ZnGaAsS [R3m]; r2SCAN+rVV10; bulk modulus B0 76 GPa
BaCuSeF [P4/nmm], magnesium substituting for copper (Mg_Cu); r2SCAN with HSE06 band edges; (+1/-1) charge transition level above the VBM 2.32 eV; (+1/-1) charge transition level below the CBM 0.23 eV
CsHg2F8 [Immm]; r2SCAN meta-GGA; Hg 5d contribution to N(EF) in states per eV per Hg atom 0.36; F 2p contribution to N(EF) in states per eV per F atom 0.19
FeSbSe [P21/c], (010) surface, 12.1 Å film; SCAN+rVV10 (remark: doubtful: it includes the strain energy of another functional's geometry); surface energy γ 1.18 J/m^2
NiF2(100) [P42/mnm] deposited on LaOS(201) [Cmce]; r2SCAN+rVV10; work of separation 1.16 J/m^2; shortest nearest-neighbor distance across the interface 1.87 Å; interfacial dipole energy 1.52 eV
Ba3(AsO4)2 [R-3m], barium vacancy (V_Ba), on the 6c site with fractional coordinates (0, 0, 0.21); r2SCAN with HSE06 band edges; emission FWHM at 300 K for electron capture in charge state -1 0.76 eV
Nb4CAs3 [P63/mmc]; r2SCAN meta-GGA; E_f -0.78 eV per atom
CaZn2N2 [P-3m1], gap: HSE06, wavelength: 193, period: 100, width: 30, height: 150; an index that was given by hand (remark: with an index that was given by hand); wire-grid polarizer extinction ratio at 193 nm 59.8 dB; optical transmission through the wire-grid polarizer (WGP) at 193 nm 28 %; index of refraction of the film at 193 nm 2.20; film extinction coefficient at 193 nm 1.17
potassium thallium copper chloride (KTl2CuCl5) [Ibam]; r2SCAN+rVV10 shifted to the HSE06 gap; theoretical optical absorption onset relative to Eg 0.02 eV; direct absorption onset at α = 10 μm⁻¹ 1.25 eV; coefficient of direct absorption for 589 nm light 5.4 per μm; theoretical maximum power conversion efficiency of a 0.5 μm thick solar cell from direct absorption 32.3 %
LiTa3O8(110) [C2/c] deposited on Ca2Si(001) [Pnma]; r2SCAN+rVV10; work of separation 1.47 J/m^2; shortest nearest-neighbor distance across the interface 2.25 Å
C8H9CoNO6 [P-1]; HSE06 hybrid DFT; theoretical electronic band gap 3.70 eV
rhodium arsenide (RhAs2) [P21/c], tellurium substituting for arsenic (Te_As), 4e Wyckoff site, (x, y, z) = (0.34, 0.63, 0.13); HSE06 hybrid DFT (remark: further charges may be stable); (+1/0) charge transition level above the VBM 0.71 eV; (+1/0) charge transition level below the CBM 0.01 eV
intermetallic CoSn2 [I4/mcm]; r2SCAN meta-GGA; vibrational Helmholtz free energy at 50 K 24 meV/atom; vibrational Helmholtz free energy at 100 K 19 meV/atom; vibrational Helmholtz free energy at 200 K -4 meV/atom; vibrational Helmholtz free energy at 298 K -38 meV/atom; vibrational Helmholtz free energy at 600 K -187 meV/atom; vibrational Helmholtz free energy at 1000 K -444 meV/atom
intermetallic PdAg2Sn4 [C2/m]; vdW-DF-cx; near-Fermi-level density of states (DOS, window half-width ≈ 0.2 eV) 0.378 states/eV per atom
AgCu2AsSe4 [P-42m]; MACE-MPA-0 (machine-learned potential); lowest q = 0 optical phonon frequency ν_opt (minus sign if imaginary) 34.94 1/cm
MgCdTeSe [R3m]; r2SCAN meta-GGA; hole polaron coupling constant α 1.0; electron Fröhlich coupling constant 0.50